## cubic trisodium antimonide
r2SCAN+rVV10 results
energy above the convex hull: 15 meV per atom
cohesive energy per atom: 2.09 eV/atom
density: 3.09 g/cc
heat of formation with spin-orbit effects included: -0.546 eV/atom
measured: Na3Sb (Na3As type, P63/mmc): density = 2.67 g/cm³; Na3Sb (Na3Bi type, P63/mmc): formation enthalpy = -47.2 kcal/mol (298 K)

## PbRu(PO4)2 [C2/m, #12]
r2SCAN results
energy above the convex hull: 4 meV per atom
cohesive energy per atom: 5.15 eV/atom
density: 5.29 g/cc
heat of formation with spin-orbit effects included: -1.904 eV/atom

## GdNiO3 [Pnma]
r2SCAN+U results
energy above the convex hull: 0.0 meV per atom
density: 8.08 g/cc

## CoMn(PO4)2 [P1, #1]
r2SCAN+U results
energy above the convex hull: 34 meV per atom
density: 3.60 g/cc

## BaCa2ZnS4 [Cmcm]
r2SCAN results
energy above the convex hull: 27 meV per atom
cohesive energy per atom: 4.50 eV/atom
density: 3.52 g/cc

## Cu2Co3Mn3O16 [Cm, #8]
r2SCAN+U results
remark: One compound that might be among its lowest competing phases, Cu2Co3MnO8 (structure by analogy, space group P4_332, with 56 atoms in its primitive cell), went uncalculated, so the energy above the hull may be too low
energy above the convex hull: 207 meV per atom

## Sr24Ta8O43 [P1]
r2SCAN results
energy above the convex hull: 39 meV per atom
cohesive energy per atom: 6.21 eV/atom
density: 5.89 g/cc
heat of formation with spin-orbit effects included: -3.154 eV/atom

## TlGdP2Se6 [P2_1, #4]
r2SCAN+rVV10 results
energy above the convex hull: 0.0 meV per atom
cohesive energy per atom: 3.75 eV/atom
density: 5.72 g/cc
heat of formation with spin-orbit effects included: -0.743 eV/atom

## InNpVCl6 [P-31c]
r2SCAN+U results
energy above the convex hull: 60 meV per atom
density: 3.65 g/cc

## B2S2O9 [C2, #5]
r2SCAN+rVV10 results
energy above the convex hull: 0.0 meV per atom
cohesive energy per atom: 5.20 eV/atom
density: 2.81 g/cc

## V3O4F2 [P-1, #2]
r2SCAN+U results
energy above the convex hull: 18 meV per atom
density: 4.42 g/cc

## C6H13NO2 [P1, #1]
r2SCAN+rVV10 results
energy above the convex hull: 63 meV per atom
cohesive energy per atom: 4.34 eV/atom
density: 1.30 g/cc